Computed values

Crystal & Symmetry & Method & Result \\
\hline
La$_2$MgPd$_3$Si$_4$ & P$\bar{4}$m2, tetragonal & r2SCAN & unscreened free-electron (Drude) plasma energy 4.44 eV; minimum unscreened plasma energy over polarizations 2.77 eV; lowest plasmon frequency 14.62 eV; plasmonic quality factor −ε$_1$/ε$_2$ at 633 nm 0.01; absorptance averaged over the solar spectrum in the opaque limit 45 %; visible light transmittance of a 10 nm film 33 % \\
Heusler Pd$_2$TiIn & - & r2SCAN & unscreened free-electron (Drude) plasma energy 3.90 eV; lowest plasmon frequency 12.33 eV; absorptance averaged over the solar spectrum in the opaque limit 46 %; visible light transmittance of a 10 nm film 25 %; ⟨ε$_2$^inter⟩ (800–2500 nm) 31 \\
ZrAuZn & P$\bar{6}$2m, hexagonal & r2SCAN & unscreened free-electron (Drude) plasma energy 2.74 eV; minimum unscreened plasma energy over polarizations 0.86 eV; lowest plasmon frequency 13.25 eV; absorptance averaged over the solar spectrum in the opaque limit 44 %; visible light transmittance of a 10 nm film 19 %; width of the energy range where the principal components of Re ε differ in sign 0.16 eV \\
PdAu$_2$Zn$_7$ & P3m1, trigonal & r2SCAN & unscreened free-electron (Drude) plasma energy 7.30 eV; minimum unscreened plasma energy over polarizations 6.40 eV; lowest plasmon frequency 10.42 eV; plasmonic quality factor −ε$_1$/ε$_2$ at 633 nm 2.1; absorptance averaged over the solar spectrum in the opaque limit 18 %; visible light transmittance of a 10 nm film 33 % \\
CaSc2Ni3 & P4/mmm & r2SCAN & unscreened free-electron (Drude) plasma energy 5.41 eV; minimum unscreened plasma energy over polarizations 5.02 eV; lowest plasmon frequency 12.30 eV; plasmonic quality factor −ε$_1$/ε$_2$ at 633 nm 0.32; absorptance averaged over the solar spectrum in the opaque limit 39 %; visible light transmittance of a 10 nm film 44 % \\
Y$_3$Pd$_2$Au & P4/mmm, tetragonal & r2SCAN & unscreened free-electron (Drude) plasma energy 5.50 eV; minimum unscreened plasma energy over polarizations 4.97 eV; lowest plasmon frequency 11.32 eV; plasmonic quality factor −ε$_1$/ε$_2$ at 633 nm 0.89; absorptance averaged over the solar spectrum in the opaque limit 38 %; visible light transmittance of a 10 nm film 57 % \\
Ag$_5$Au$_6$Zn & Cmmm, orthorhombic & r2SCAN & unscreened free-electron (Drude) plasma energy 8.06 eV; minimum unscreened plasma energy over polarizations 7.84 eV; plasmonic quality factor −ε$_1$/ε$_2$ at 633 nm 5.0; absorptance averaged over the solar spectrum in the opaque limit 16 %; visible light transmittance of a 10 nm film 57 %; width of the energy range where the principal components of Re ε differ in sign 0.00 eV \\
Ti$_2$IrSe$_6$ & C2/m, monoclinic & r²SCAN+rVV10 & unscreened free-electron (Drude) plasma energy 2.15 eV; minimum unscreened plasma energy over polarizations 0.57 eV; lowest plasmon frequency 7.89 eV; absorptance averaged over the solar spectrum in the opaque limit 61 %; visible light transmittance of a 10 nm film 37 %; width of the energy range where the principal components of Re ε differ in sign 0.36 eV \\
ScMg$_2$Zn$_3$ & P4/mmm, tetragonal & r2SCAN & unscreened free-electron (Drude) plasma energy 5.50 eV; minimum unscreened plasma energy over polarizations 5.06 eV; lowest plasmon frequency 12.70 eV; plasmonic quality factor −ε$_1$/ε$_2$ at 633 nm 0.50; absorptance averaged over the solar spectrum in the opaque limit 29 %; visible light transmittance of a 10 nm film 22 % \\
Y$_5$Ir$_4$Au & P4/mmm, tetragonal & r2SCAN & unscreened free-electron (Drude) plasma energy 4.25 eV; minimum unscreened plasma energy over polarizations 4.17 eV; lowest plasmon frequency 11.30 eV; plasmonic quality factor −ε$_1$/ε$_2$ at 633 nm 1.0; absorptance averaged over the solar spectrum in the opaque limit 37 %; visible light transmittance of a 10 nm film 50 % \\
AuGaSn & P$\bar{1}$, triclinic & r2SCAN & unscreened free-electron (Drude) plasma energy 5.63 eV; minimum unscreened plasma energy over polarizations 4.64 eV; lowest plasmon frequency 12.94 eV; plasmonic quality factor −ε$_1$/ε$_2$ at 633 nm 0.38; absorptance averaged over the solar spectrum in the opaque limit 30 %; visible light transmittance of a 10 nm film 12 % \\
Ba2Sc2Bi2P & I4/mmm & r²SCAN+rVV10 & unscreened free-electron (Drude) plasma energy 2.02 eV; minimum unscreened plasma energy over polarizations 1.25 eV; lowest plasmon frequency 10.42 eV; absorptance averaged over the solar spectrum in the opaque limit 62 %; visible light transmittance of a 10 nm film 35 %; width of the energy range where the principal components of Re ε differ in sign 0.00 eV \\
SrMo$_6$Te$_8$ & R$\bar{3}$, rhombohedral & r²SCAN+rVV10 & unscreened free-electron (Drude) plasma energy 1.11 eV; minimum unscreened plasma energy over polarizations 0.81 eV; lowest plasmon frequency 18.45 eV; absorptance averaged over the solar spectrum in the opaque limit 61 %; visible light transmittance of a 10 nm film 31 %; width of the energy range where the principal components of Re ε differ in sign 0.00 eV \\
YAu$_4$Zn$_2$Al & R$\bar{3}$m, rhombohedral & r2SCAN & unscreened free-electron (Drude) plasma energy 6.33 eV; minimum unscreened plasma energy over polarizations 5.29 eV; lowest plasmon frequency 11.90 eV; plasmonic quality factor −ε$_1$/ε$_2$ at 633 nm 0.78; absorptance averaged over the solar spectrum in the opaque limit 26 %; visible light transmittance of a 10 nm film 24 % \\
Ru$_2$AlGe & P4/mmm, tetragonal & r2SCAN & unscreened free-electron (Drude) plasma energy 6.64 eV; minimum unscreened plasma energy over polarizations 6.34 eV; lowest plasmon frequency 1.66 eV; optical transparency window width ΔE above the plasmon 0.00 eV; absorptance averaged over the solar spectrum in the opaque limit 44 %; visible light transmittance of a 10 nm film 41 % \\
Sr2Pt2Sn & Immm & r2SCAN & unscreened free-electron (Drude) plasma energy 4.09 eV; minimum unscreened plasma energy over polarizations 1.39 eV; lowest plasmon frequency 11.28 eV; plasmonic quality factor −ε$_1$/ε$_2$ at 633 nm 0.15; absorptance averaged over the solar spectrum in the opaque limit 45 %; visible light transmittance of a 10 nm film 41 % \\
Zr$_4$C$_2$BiS & P$\bar{6}$m2, hexagonal & r2SCAN & unscreened free-electron (Drude) plasma energy 4.28 eV; minimum unscreened plasma energy over polarizations 2.45 eV; lowest plasmon frequency 19.06 eV; plasmonic quality factor −ε$_1$/ε$_2$ at 633 nm 0.12; absorptance averaged over the solar spectrum in the opaque limit 43 %; visible light transmittance of a 10 nm film 31 % \\